r2SCAN gives pyrochlore Y₂Ir₂O₇ a unit-cell volume of 1050 Å³ and a number of atoms in the cell of 88. r2SCAN+SOC predicts that WP in No. 187 has a unit cell volume (Z = 1) of 28.90 Å³. r2SCAN+rVV10 gives Y₆GaTe₅ in No. 12 a cell volume of 687.6 Å³ and a number of formula units Z of 2. PET-OMAD-S+D3(BJ) (machine-learned potential) gives HfTa₂O₇ in No. 205 a unit cell volume (Z = 4) of 763.1 Å³ and a volume per atom of 19.08 Å³. PBEsol gives IrGaGe2 in Cmcm a cell volume V of 261.6 Å³, a number of formula units Z of 4 and a volume per atom of 16.35 Å³. LDA gives ZrSiC₂ in No. 187 a cell volume V (4 atoms) of 59.44 Å³ and a volume per atom of 14.86 Å³. PBEsol gives TaRhP in No. 62 a volume of the unit cell (12 atoms) of 166.5 Å³. r2SCAN+rVV10 gives KLiSe₃ in No. 36 a conventional cell volume (20 atoms) of 507.0 Å³ and a volume per atom of 25.35 Å³.